Simulation summary

Within r²SCAN, CaCu2Ga3 [No. 191] is found to have a L* (CIELAB colour) of 81, an a* coordinate in CIELAB color space of 9, a color parameter b* of 4 and a C* of 10.
Within r²SCAN, GdZnIn [No. 194] is found to have a L* (CIELAB colour) of 76, an a* coordinate in CIELAB color space of 1, a color parameter b* of 4 and a C* of 4.